| compound | symmetry | case | method | remark | result | lab value |
|---|---|---|---|---|---|---|
| MnPt6Y | P4/mmm | - | DFT (r2SCAN) | - | average Y Bader charge 1.80 e; average Mn Bader charge 1.12 e; average Pt Bader charge -0.49 e | - |
| Mo3Ti | Immm | - | DFT-LDA | - | cell volume per atom 15 Å³/atom | - |
| half-Heusler NiSbSc | - | temperature: 300, bands: hse06, carriers: holes, doping: 19 | r2SCAN's bands fitted to HSE06's (with spin-orbit coupling) | - | energy gap Eg of the band structure used, at the HSE06+SOC level 0.35 eV | - |
| CaGaSr | Pnma | - | DFT (r2SCAN) | - | per-atom electron population of the occupied Ga(4s) states 1.7; gallium 4s band centre (filled states only, Fermi level at zero) -5.76 eV; per-atom electron population of the occupied Ga(4p) states 3.0; gallium 4p band centre (filled states only, Fermi level at zero) -1.25 eV | - |
| LiSiON | Pca21 | - | DFT (r2SCAN) | - | electron DOS mass mde 0.51 m0; effective density of states in the conduction band at 300 K 9.1e+18 cm^-3; energy separation between the two lowest conduction bands 1.03 eV; hole effective mass mh* 2.8 m0; hole DOS effective mass 4.6 m0; 300 K effective density of valence-band states NV 2.5e+20 cm^-3 | - |
| Br4Li2Pd | C2/m | - | r2SCAN+rVV10 | - | calculated density 4.51 g/cm^3; energy relative to competing phases 30 meV atom⁻¹; E_coh 3.08 eV/atom | - |
| GaGeK | P63/mmc | - | DFT (PBEsol) | - | lowest zone-center optical phonon frequency (negative if imaginary) 40.67 cm⁻¹ | - |
| cubic AlP | - | - | DFT (r2SCAN) | - | rigidity modulus 51.6 GPa; Young's modulus of elasticity 130 GPa; Poisson's ratio 0.26; calculated density 2.34 g/cm^3; bulk modulus B 90.3 GPa; elastic anisotropy index Aᵁ 0.51 | density = 2.424 g/cm³, bulk modulus = 95 GPa |
| Cr3GaTe8V | R3m | temp. 300 K | r2SCAN+rVV10 | - | cutoff frequency for 50% of the phonon heat transport 32 cm⁻¹; cutoff frequency for 90% of the phonon heat transport 73 cm⁻¹ | - |
| Ga5IrU | P4/mmm | - | DFT (r2SCAN) | - | net magnetization 0.0 μ_B/atom | - |
| crystalline Pt on amorphous HfO2 with 7 O/nm² between them | - | - | DFT (r2SCAN) | a learned potential made the glass; this method failed its lab check | effective workfunction Φ_eff 6.465 eV | - |
| BaC2N2O2 | R-3c | hole transport | r2SCAN + SOC | The holes are so heavy that they may hop rather than move in bands, which the calculation assumes | thermoelectric power at 600 K and a carrier density of 1e+18 cm⁻³ 830 μV K⁻¹; thermoelectric power at 600 K and a carrier density of 1e+19 cm⁻³ 632 μV K⁻¹; thermoelectric power at 600 K and a carrier density of 1e+20 cm⁻³ 434 μV K⁻¹; thermoelectric power at 600 K and a carrier density of 1e+21 cm⁻³ 235 μV K⁻¹ | - |
| Mg2MnN2 | Immm | (010) surface | r2SCAN+rVV10 | - | surface ionization potential (IP) 3.8 eV | - |
| Ta8TiW2 | C2/m | - | DFT (r2SCAN) | - | B0 206 GPa | - |
| FrH4Rh | C2/c | - | DFT (r2SCAN) | - | electron effective mass at 16° from c* 0.31 m0; effective electron mass in the b direction 0.79 m0; electron m* at 16° relative to the a axis 1.4 m0 | - |
| Ag2BeSe4Sn | I-4 | Ag monovacancy, under growth conditions most conducive to the defect, on the 2a site at (0, 0, 0) | r2SCAN+rVV10 with HSE06 band edges | - | defect formation energy with EF halfway between the VBM and CBM 0.26 eV | - |
| trigonal Pd3P2S8 (0001)/cubic CaF2 (111) junction | - | - | r2SCAN+rVV10 | - | W_sep 0.0878 J/m2; shortest distance across the interface 2.92 angstrom; interface dipole -0.00242 eV | - |
| P-6m2 TaN(11-20) on P21 HfZrO4(102) [ferroelectric hafnia (210)] | - | - | r2SCAN+rVV10 | this method failed a lab check: work of separation | W_sep 2.28 J/m2 | - |
| Ge2O10Zn4(1 0 1) slab | Imm2 | - | DFT (r2SCAN) | - | E_surf 0.7 J/m2 | - |
| MgPd6Ta | P4/mmm | - | DFT (r2SCAN) | - | cell volume per atom 15 Å³/atom | - |
| Ca2Ir3As4 | Fmmm | - | DFT (r2SCAN) | - | cell volume per atom 20 Å³/atom | - |
| AgO2Y | R-3m | - | rSCAN | doubtful | harmonic average of the effective mass of holes over crystal directions 0.852 m0 | - |
| CaEu3Mg2 | P4/mmm | - | DFT (PBEsol) | - | net magnetization 3.7 μ_B/atom | - |
| AgBaFTe | P4/nmm | vanadium substituting for Ag, defect formation energy minimized over growth conditions | r2SCAN+rVV10 with HSE06 band edges | - | defect formation energy with EF halfway between the VBM and CBM 1.43 eV | - |